Computed values

At the LDA level, MoAu in Pm-3m shows a unit cell volume (2 atoms) of 32.03 Å³ and a volume per atom of 16.01 Å³.

According to SCAN+rVV10, Lu₂Sc₂S₄BrCl₃ in Fmm2 has a cell volume V of 1178 Å³ and a number of formula units Z of 4.